First-principles data

CsHgInF6 (Imma) by DFT-r2SCAN → EFG Vzz (Cs) -2.33 ×10²¹ V/m², quadrupole asymmetry parameter for cesium 0.91, magnitude of CQ(Cs) 0.193 MHz, highest NQR transition frequency for Cs 0.038 MHz, EFG Vzz (In) 7.00 ×10²¹ V/m², quadrupole asymmetry parameter for indium 0.06
CoPtS4 (P2/m, no. 10) by r²SCAN+rVV10 → EFG Vzz (Co) 2.78 ×10²¹ V/m², quadrupole asymmetry parameter for cobalt 0.51, magnitude of CQ(Co) 28.3 MHz, highest NQR transition frequency for Co 5.90 MHz
Ta2NbIr (Ama2) by DFT-r2SCAN → EFG Vzz (Nb) 7.99 ×10²¹ V/m², quadrupole asymmetry parameter for niobium 0.15, magnitude of CQ(Nb) 61.8 MHz, highest NQR transition frequency for Nb 10.3 MHz
RbNaTcCl6 (P-31c) by r²SCAN+rVV10 → EFG Vzz (Rb) -1.90 ×10²¹ V/m², quadrupole asymmetry parameter for rubidium 0.00, magnitude of CQ(Rb) 6.13 MHz, highest NQR transition frequency for Rb 3.06 MHz, EFG Vzz (Na) 0.38 ×10²¹ V/m², quadrupole asymmetry parameter for sodium 0.01
LaPdCuSn2 (P21/m, no. 11) by DFT-r2SCAN → EFG Vzz (La) 6.02 ×10²¹ V/m², quadrupole asymmetry parameter for lanthanum 0.04, magnitude of CQ(La) 30.0 MHz, highest NQR transition frequency for La 6.42 MHz, EFG Vzz (Pd) -1.82 ×10²¹ V/m², quadrupole asymmetry parameter for palladium 0.28
Li2Sc(HPO4)(PO4) (P21) by DFT-r2SCAN → EFG Vzz (Sc) -1.97 ×10²¹ V/m², quadrupole asymmetry parameter for scandium 0.97, magnitude of CQ(Sc) 10.5 MHz, highest NQR transition frequency for Sc 2.02 MHz, EFG Vzz (H) 1.72 ×10²¹ V/m², quadrupole asymmetry parameter for hydrogen 0.17
La3Ir4Ga2 (C2/m, no. 12) by DFT-r2SCAN → EFG Vzz (Ga) 9.68 ×10²¹ V/m², quadrupole asymmetry parameter for gallium 0.44, magnitude of CQ(Ga) 40.0 MHz, highest NQR transition frequency for Ga 20.6 MHz
Sc3ZnC4 (Immm) by DFT-r2SCAN → EFG Vzz (Zn) -1.40 ×10²¹ V/m², quadrupole asymmetry parameter for zinc 0.79, magnitude of CQ(Zn) 4.12 MHz, highest NQR transition frequency for Zn 1.13 MHz, EFG Vzz (C) -1.65 ×10²¹ V/m², quadrupole asymmetry parameter for carbon 0.05